Calculated properties

We ran r²SCAN+rVV10 on P-4m2 AlInP2(100) [zincblende (110)] on Cmc21 Ag2GeS3(100) and found that its work of separation is 0.666 J/m^2, its shortest nearest-neighbor distance across the interface is 2.16 angstrom and its interface dipole is 0.273 eV.
When antisite Ti on the Y sublattice (TiY) in alpha-Y2TiO5 (4c (0.14, 0.25, 0.56)) is calculated with r²SCAN with HSE06 band edges, the zero-phonon line (ZPL) for hole capture at q = 0 is 3.75 eV, the lattice reorganization energy λ (h⁺ capture, initial q = 0) is 1.10 eV, the mean phonon energy Eph for capture of a hole by the 0 charge state is 61 meV, the lower limit of the Huang-Rhys parameter for hole capture at q = 0 is 18.0, the ΔEb (classical, nonradiative hole capture, q = 0) is 1.59 eV and the luminescence peak if a centre of charge 0 captures a hole radiatively is 2.65 eV.
We ran DFT-PBEsol on VAl (space group R-3m) and found that its wavenumber of the lowest-lying optical phonon at the Brillouin zone centre (negative if imaginary) is 181.4 1/cm.
When chalcopyrite ZnSnAs2 is calculated with AM05, the second-order elastic constant C33 is 89.4 GPa, the second-order elastic constant C44 is 43.3 GPa and the second-order elastic constant C66 is 43.4 GPa.
We ran DFT-r2SCAN on tin-119 Mössbauer spectra of Sr2PtSn (space group P2_1/m) and found that its isomer shift at Sn nuclei (CaSnO3 or SnO2 standard) is 1.80 mm/s, its ΔEQ(Sn) is -0.53 mm/s, its tin electric field gradient (Vzz) is 6.29 ×10²¹ V/m² and its (Vxx − Vyy)/Vzz at the Sn site is 0.20.
When Ti3V2As3 (space group P6_3/mcm) is calculated with DFT-r2SCAN, the 4p orbital population per As atom (occupied states) is 3.8 and the barycentre of the filled part of the As 4p band referenced to the Fermi energy is -4.83 eV.
We ran DFT-r2SCAN on Li2Nb4O11 (space group C2/c) and found that its stiffness coefficient c44 is 85.1 GPa, its stiffness coefficient c55 is 87.6 GPa, its stiffness coefficient c66 is 19.9 GPa, its stiffness coefficient c15 is 4.1 GPa, its stiffness coefficient c25 is -15.3 GPa and its stiffness coefficient c35 is 1.3 GPa.
When LaCr2Ge2C (space group P4/mmm) is calculated with PBEsol+DMFT, the largest long-lived d-shell local moment in the paramagnetic state is 1.115 Bohr magnetons, the maximum short-time (τ = 0) d-shell moment is 2.228 Bohr magnetons and the mass enhancement factor is 2.233.